| Formula | Space group | Theory | Remark | Result |
|---|---|---|---|---|
| ZrHfH4 | C2/m, #12 | MACE-MPA-0 (machine-learned potential) | doubtful: it relaxed to a cell whose proportions differ from the given one's by over 8% | volume of the unit cell 108.6 Å³; number of formula units Z 2 |
| FeTiTaO6 | P42nm, #102 | r²SCAN+U | - | volume of the conventional unit cell (Z = 2) 196.2 Å³ |
| Sc3InN4 | C2/c | SevenNet-l3i5 (machine-learned potential) | - | cell volume V 381.5 Å³; number of formula units Z 4 |
| Pt4Pd | R-3m, #166 | EAM (force field) | - | cell volume (hexagonal axes) 224.1 Å³; number of atoms in the cell 15 |
| C8H12N4 | P-1, #2 | HSE06+D3(BJ) | - | volume of the unit cell 229.0 Å³; number of formula units Z 1; volume per atom 9.543 Å³ |
| HfSiO4 | F-43m | PBE+U | - | cell volume V 564.3 Å³; number of formula units Z 4 |
| Sn6GeSi3 | R3m, #160 | GFN1-xTB (tight binding) | - | unit cell volume (hexagonal axes) 873.3 Å³; number of formula units Z 3 |
| Cs4TlSb3 | Pmm2, #25 | PBEsol | - | unit cell volume (8 atoms) 373.1 Å³ |
| Ga4GeS4 | Pa-3, #205 | r2SCAN | - | volume of the conventional unit cell (Z = 8) 1530 Å³ |
| Nb2Pd3Pt3 | C222 | BEEF-vdW | - | volume of the unit cell (16 atoms) 255.9 Å³ |
| V2Mo3Si3 | Fmm2, #42 | r²SCAN+rVV10 | - | volume of the conventional unit cell 874.9 Å³; number of formula units Z 8 |
| MgAg2GeS4 | I-42m, #121 | r²SCANh | - | cell volume 357.8 Å³; number of atoms in the cell 16 |
| AuSbTe2O8 | P2 | PBEsol | - | volume of the conventional unit cell (12 atoms) 179.0 Å³ |
| AgAlPbO4 | I-4, #82 | r2SCAN | - | conventional cell volume (Z = 6) 695.6 Å³ |
| MgCdZnTe3 | Cm, #8 | r²SCAN+rVV10 | - | unit cell volume (Z = 2) 383.9 Å³; volume per atom 31.99 Å³ |
| ordered Mg0.5Zn0.5O | I41/amd, #141 | SevenNet-0 (machine-learned potential) | - | volume of the conventional unit cell 158.4 Å³; number of atoms in the cell 16 |
| TiSHI | R3m, #160 | HSE06+D3 | - | unit cell volume (hexagonal axes, Z = 3) 204.9 Å³ |
| tetragonal silicon disulfide | I-42d, #122 | B3LYP | - | cell volume V (Z = 4) 287.3 Å³ |
| Li2Ag2HgF6 | C2/m, #12 | r2SCAN | - | conventional cell volume (22 atoms) 289.5 Å³; volume per atom 13.16 Å³ |
| BaZnIn3 | I-4m2, #119 | r2SCAN | - | volume of the conventional unit cell 279.9 Å³; number of atoms in the cell 10 |
| Ba2Li6In | P-3m1, #164 | PBEsol | - | cell volume (9 atoms) 249.2 Å³ |
| NiRuIr2 | I4/mmm | PBEsol | - | volume of the conventional unit cell 104.4 Å³; number of atoms in the cell 8 |
| WMo2ReS8 | P-6m2, #187 | GFN1-xTB (tight binding) | doubtful: it relaxed to a cell whose proportions differ from the given one's by over 8% | unit-cell volume (Z = 1) 209.4 Å³ |
| Ti2TaVGe2Si6 | C2, #5 | PET-OMat-S (machine-learned potential) | - | cell volume (24 atoms) 346.2 Å³ |
| HgMoF6 | R-3, #148 | MACE-MPA-0 (machine-learned potential) | - | cell volume (hexagonal axes, Z = 3) 624.4 Å³ |
| TiIrPtNi | Pmmm, #47 | rMS-RPBEl | - | volume of the unit cell (4 atoms) 54.19 Å³; volume per atom 13.55 Å³ |
| In3Ga5P2As6 | R3m, #160 | r²SCANh | - | volume of the unit cell (hexagonal axes) 1154 Å³; number of formula units Z 3 |
| BaAl4Se7 | Pmn21, #31 | r²SCAN+rVV10 | - | cell volume V 623.3 Å³; number of formula units Z 2 |
| K3GaBr4 | Pm-3m, #221 | r²SCAN+rVV10 | - | unit cell volume (Z = 1) 268.6 Å³ |
| Rh3Pt | Pm-3m, #221 | PBEsol | - | cell volume V 55.42 Å³; number of atoms in the cell 4; volume per atom 13.86 Å³ |
| ordered Cd0.6Hg0.4Se0.2Te0.8 | R3m, #160 | Stillinger-Weber (force field) | - | unit cell volume (hexagonal axes) 977.4 Å³; number of atoms in the cell 30 |
| InAlN2 | P4/mmm, #123 | r²SCAN+rVV10 | - | unit-cell volume 42.77 Å³; number of formula units Z 1; volume per atom 10.69 Å³ |